Crystal & Space group & Case & Method & Remark & Maximum first-shell bond length around vanadium [Å] & Mean transverse strain ε$_{trans}$ [%] \\
\hline
Ca5VO6 & C2/m & +2% uniaxial strain along [010] & DFT-HSE06 & not the ground state & 2.301 & -0.442 \\